Task: estimate the the RPA on the spins' coupling (on r2SCAN+U's orbitals) result for rhombohedral VMgO2 (space group R-3m, no. 166).
Answer: energy of antiparallel relative to parallel spins in the random phase approximation -253 meV per magnetic atom

Task: estimate the the RPA on the spins' coupling (on r2SCAN+U's orbitals) result for trigonal CrNdTeO6 (space group P-31c, no. 163) (remark: too small to rank the orders).
Answer: energy of antiparallel relative to parallel spins in the random phase approximation -4 meV per magnetic atom